Simulation summary

[r2SCAN+rVV10] ferric titanate (Fe2TiO5) (No. 15): largest local spin magnetic moment μ_spin = 3.853 μ_B
[HSEsol] MgCr5O8 (F-43m): largest local spin magnetic moment μ_spin = 3.587 μ_B
[TASK] RbK2TeH (No. 123), Bi_Te, 1 in every 8 substituted (remark: doubtful: differences from other cells or methods may come from unequal k-meshes, smearings or other settings): largest local spin magnetic moment μ_spin = 0.359 μ_B
[N12-SX] CoSnF6 (R-3): largest local spin magnetic moment μ_spin = 2.786 μ_B